Simulation summary

| Crystal | Space group | System | Method | Remark | Result |
|---|---|---|---|---|---|
| Mo₄W₂TaAg | P4/mmm | - | PET-MAD-S 1.6 (machine-learned potential) | without LO-TO splitting | top optical phonon 231 cm-1 |
| C₆NH₆Br₃ | P2₁/m | I_Br defect (site 1 of 3), substituted fraction x = 1/6 | HSE06@PBE | - | calculated widest gap near the Fermi level 4.405 eV; calculated gap between filled and empty levels 4.405 eV |
| IrRhY₂Si₂ | Pmc2₁ | - | r2SCAN meta-GGA | metallic, and in good metals electrons carry most of the heat | bulk over shear modulus 1.91; longitudinal sound speed 5.41 km/s; transverse sound speed 3.00 km/s; mean sound speed 3.35 km/s; Debye temperature 380 K; minimum lattice thermal conductivity 0.93 W/(m K) |
| Rb2Pb4O7 | P-1 | (001) surface, ending in 2 O over Pb2O, from the bulk band edges | r2SCAN meta-GGA | - | surface electron affinity 3.95 eV |